Calculated properties

## Al1 Lu1 Ru1 [#63]
r2SCAN results
volume of the unit cell: 420.7 Å³
number of atoms in the cell: 24

## Hf2N2ClBr [R3m]
MACE-MPA-0+D3(BJ) (machine-learned potential) results
volume of the conventional unit cell (hexagonal axes): 314.4 Å³
number of formula units Z: 3

## Co1 Fe1 Ni1 [#44]
r2SCAN results
unit cell volume (Z = 2): 66.24 Å³
volume per atom: 11.04 Å³

## L21 Ru₂VSi
MS2 results
unit cell volume: 204.8 Å³
number of atoms in the cell: 16

## Au4 Cu1 In7 [#215]
MS-PBEl results
cell volume: 269.5 Å³
number of atoms in the cell: 12

## Ba2 La1 O6 Sb1 [#225]
r2SCAN results
unit cell volume: 651.2 Å³
number of formula units Z: 4
volume per atom: 16.28 Å³

## S2 Sc2 Te1 [#71]
HSE06 results
unit cell volume (Z = 2): 251.3 Å³

## Ga1 O1 P1 S2 Se1 [#1]
PBEsol results
unit cell volume: 128.3 Å³
number of atoms in the cell: 6

## CsGaSb2 [Cmme]
r2SCAN+rVV10 results
conventional cell volume (Z = 4): 585.3 Å³
volume per atom: 36.58 Å³

## BaCrF6 [Fm-3m]
PBEsol results
cell volume: 673.2 Å³
number of formula units Z: 4

## Cr1 Ga1 Mo1 Te4 [#2]
r2SCAN+rVV10 results
volume of the unit cell (Z = 8): 1459 Å³

## SnSiGe2 [R3m]
revTPSS results
conventional cell volume (hexagonal axes): 300.9 Å³
number of atoms in the cell: 12

## Ge2 Mg1 O6 Ru1 [#12]
r2SCAN results
volume of the unit cell (20 atoms): 218.9 Å³

## ordered Sr₀.₅Ca₀.₅O [#166]
rigid-ion Morse (force field) results
cell volume (hexagonal axes, 12 atoms): 182.4 Å³

## Al1 In1 Zn1 Zr1 [#47]
MS-B86bl results
unit-cell volume (Z = 1): 73.39 Å³

## Al1 Ga1 O3 [#221]
r2SCAN results
unit cell volume (5 atoms): 47.56 Å³